DFT results

tetragonal Ga4GeSb2Se in I-42m, tetragonal / r2SCAN+rVV10 / phonon cut-off frequency ν_max 271 cm^-1 / highest LO phonon frequency at Γ 271 cm^-1 / phonon band centre 154 cm^-1 / Debye temperature from the first moment of the phonon density of states 296 K / largest phonon band gap 13 cm^-1 / ZPVE 28.7 meV/atom